1. Pd3CuAl4 [R3]: r2SCAN Pd-site Vzz -1.01 ×10²¹ V/m², EFG asymmetry (Pd) 0.67, absolute value of the nuclear quadrupole coupling constant of palladium 16.1 MHz, highest pure quadrupole resonance frequency of palladium 4.49 MHz, Cu-site Vzz -0.18 ×10²¹ V/m², EFG asymmetry (Cu) 0.00
2. Yb3P2S8 [P-3m1]: r2SCAN+rVV10 P-site Vzz 1.23 ×10²¹ V/m², EFG asymmetry (P) 0.00
3. La2Co3NiP4 [P-4m2]: r2SCAN La-site Vzz -0.64 ×10²¹ V/m², EFG asymmetry (La) 0.79, absolute value of the nuclear quadrupole coupling constant of lanthanum 3.20 MHz, highest pure quadrupole resonance frequency of lanthanum 0.640 MHz, Ni-site Vzz -3.26 ×10²¹ V/m², EFG asymmetry (Ni) 0.00
4. Ce2ThS5 [Pnma]: r2SCAN Th-site Vzz 14.3 ×10²¹ V/m², EFG asymmetry (Th) 0.46, absolute value of the nuclear quadrupole coupling constant of thorium 1072 MHz, highest pure quadrupole resonance frequency of thorium 310 MHz
5. Tl4I3Br [P2/c]: r2SCAN+rVV10 Br-site Vzz 0.78 ×10²¹ V/m², EFG asymmetry (Br) 0.35, absolute value of the nuclear quadrupole coupling constant of bromine 5.85 MHz, highest pure quadrupole resonance frequency of bromine 2.98 MHz
6. langasite-type Sr3Fe3TaSi2O14: r2SCAN+U Sr-site Vzz -2.32 ×10²¹ V/m², EFG asymmetry (Sr) 0.77, absolute value of the nuclear quadrupole coupling constant of strontium 17.1 MHz, highest pure quadrupole resonance frequency of strontium 2.71 MHz, Fe-site Vzz -6.12 ×10²¹ V/m², EFG asymmetry (Fe) 0.00
7. TlEu2Se3 [Immm]: r2SCAN+rVV10 Tl-site Vzz -17.7 ×10²¹ V/m², EFG asymmetry (Tl) 0.20, Eu-site Vzz -1.61 ×10²¹ V/m², EFG asymmetry (Eu) 0.89, absolute value of the nuclear quadrupole coupling constant of europium 35.1 MHz, highest pure quadrupole resonance frequency of europium 9.46 MHz
8. Y2NiPt3Ga4 [P-4m2]: r2SCAN Y-site Vzz 4.76 ×10²¹ V/m², EFG asymmetry (Y) 0.02, Ni-site Vzz -1.92 ×10²¹ V/m², EFG asymmetry (Ni) 0.00, absolute value of the nuclear quadrupole coupling constant of nickel 7.51 MHz, highest pure quadrupole resonance frequency of nickel 3.75 MHz